Calculated properties

Calculations on substitutional C on the As site (site 1 of 2) in AsRuSe [P2_1, #4] (site fraction 1/12) with PBEsol yield a calculated widest gap in the density of states around E_F of 0.640 eV and a calculated E_gap (HOMO-LUMO) of 0.000 eV.